Simulation summary

Within DFT (r2SCAN), FeRhCu<sub>2</sub> in I-4m2 (remark: metallic, and in good metals electrons carry most of the heat) is found to have a bulk over shear modulus of 2.71, a longitudinal sound speed of 5.41 km/s, a transverse sound speed of 2.69 km/s, a mean sound speed of 3.02 km/s, a Debye temperature of 389 K and a minimum lattice thermal conductivity of 1.1 W/(m K).
C<sub>12</sub>H<sub>15</sub>N<sub>3</sub>S<sub>2</sub> in Cc was studied in r2SCAN+rVV10, where its bulk over shear modulus equals 2.03, its longitudinal sound speed equals 3.67 km/s, its transverse sound speed equals 2.00 km/s, its mean sound speed equals 2.23 km/s, its Debye temperature equals 313 K and its minimum lattice thermal conductivity equals 0.95 W/(m K).
PdZn<sub>2</sub>In in P6<sub>3</sub>/mmc was studied in DFT (r2SCAN) (remark: metallic, and in good metals electrons carry most of the heat), where its bulk over shear modulus equals 4.46, its longitudinal sound speed equals 3.95 km/s, its transverse sound speed equals 1.64 km/s, its mean sound speed equals 1.86 km/s, its Debye temperature equals 214 K and its minimum lattice thermal conductivity equals 0.60 W/(m K).
Within DFT (r2SCAN), Nb<sub>4</sub>AuAl in Cmmm (remark: metallic, and in good metals electrons carry most of the heat) is found to have a bulk over shear modulus of 2.86, a longitudinal sound speed of 5.10 km/s, a transverse sound speed of 2.49 km/s, a mean sound speed of 2.80 km/s, a Debye temperature of 322 K and a minimum lattice thermal conductivity of 0.84 W/(m K).
Pd<sub>2</sub>As in P-62m was studied in DFT (r2SCAN) (remark: metallic, and in good metals electrons carry most of the heat), where its bulk over shear modulus equals 10.2, its longitudinal sound speed equals 4.12 km/s, its transverse sound speed equals 1.21 km/s, its mean sound speed equals 1.38 km/s, its Debye temperature equals 164 K and its minimum lattice thermal conductivity equals 0.58 W/(m K).
V<sub>2</sub>CS in P6<sub>3</sub>/mmc was studied in DFT (r2SCAN) (remark: metallic, and in good metals electrons carry most of the heat), where its bulk over shear modulus equals 1.54, its longitudinal sound speed equals 7.61 km/s, its transverse sound speed equals 4.49 km/s, its mean sound speed equals 4.98 km/s, its Debye temperature equals 661 K and its minimum lattice thermal conductivity equals 1.8 W/(m K).
La<sub>2</sub>In<sub>8</sub>Al in P4/mmm was studied in DFT (r2SCAN) (remark: metallic, and in good metals electrons carry most of the heat), where its bulk over shear modulus equals 2.20, its longitudinal sound speed equals 3.50 km/s, its transverse sound speed equals 1.86 km/s, its mean sound speed equals 2.08 km/s, its Debye temperature equals 207 K and its minimum lattice thermal conductivity equals 0.45 W/(m K).
Within DFT (r2SCAN), TbPdGe<sub>2</sub> in Immm (remark: metallic, and in good metals electrons carry most of the heat) is found to have a bulk over shear modulus of 2.19, a longitudinal sound speed of 4.49 km/s, a transverse sound speed of 2.39 km/s, a mean sound speed of 2.67 km/s, a Debye temperature of 296 K and a minimum lattice thermal conductivity of 0.72 W/(m K).